Calculated properties

amorphous In₁₆.₇Ga₁₁.₄Zr₉.₉O₆₂
functional: r2SCAN with HSE06's shift
remark: a learned potential made the glass
refractive index at 633 nm: 2.056

amorphous Sn₂₄.₃In₆.₇Ga₄.₂O₆₄.₉
functional: r2SCAN with HSE06's shift
remark: a learned potential made the glass
refractive index at 633 nm: 2.085

amorphous Sn₂₄Ge₉.₃O₆₆.₇
functional: r2SCAN with HSE06's shift
remark: a learned potential made the glass
refractive index at 633 nm: 1.979

amorphous Sn₁₆Zn₁₅.₆In₈.₄O₆₀.₁
functional: r2SCAN with HSE06's shift
remark: a learned potential made the glass
refractive index at 633 nm: 2.091

amorphous Zn₁₉.₃Ga₁₃.₄Sn₉.₂O₅₈
functional: r2SCAN with HSE06's shift
remark: a learned potential made the glass
refractive index at 633 nm: 2.008

amorphous Zn67Ga17Hf16 oxide
functional: r2SCAN with HSE06's shift
remark: a learned potential made the glass
refractive index at 633 nm: 1.988

amorphous In₂₃.₈Zn₂₀.₃O₅₅.₉
functional: r2SCAN with HSE06's shift
remark: a learned potential made the glass
refractive index at 633 nm: 2.168

amorphous In₁₇.₉Zn₁₁.₆Ga₈.₃Hf₃.₇O₅₈.₄
functional: r2SCAN with HSE06's shift
remark: a learned potential made the glass
refractive index at 633 nm: 2.050

amorphous Zn₂₄.₇Ga₁₀.₈Sn₇.₈O₅₆.₆
functional: r2SCAN with HSE06's shift
remark: a learned potential made the glass
refractive index at 633 nm: 2.009

amorphous Sn₁₆.₂In₁₂.₈Zn₉.₇O₆₁.₃
functional: r2SCAN with HSE06's shift
remark: a learned potential made the glass
refractive index at 633 nm: 2.084

amorphous Zn₂₁Sn₁₉.₄O₅₉.₇
functional: r2SCAN with HSE06's shift
remark: a learned potential made the glass
refractive index at 633 nm: 2.076

amorphous silicon-nitrogen-oxygen-hydrogen (55 at.% Si, 8 at.% N, 6 at.% O and 31 at.% H, density 1.809 g/cm³)
functional: r2SCAN with HSE06's shift
remark: a learned potential made the glass; this method failed a lab check: refractive index
refractive index at 633 nm: 2.752

amorphous Sn₂₃.₃Ga₉.₇Zn₂.₉O₆₄.₁
functional: r2SCAN with HSE06's shift
remark: a learned potential made the glass
refractive index at 633 nm: 2.031

amorphous silicon-nitrogen-oxygen (81 at.% Si, 12 at.% N and 7 at.% O, density 2.475 g/cm³)
functional: r2SCAN with HSE06's shift
remark: a learned potential made the glass; this method failed a lab check: refractive index
refractive index at 633 nm: 3.827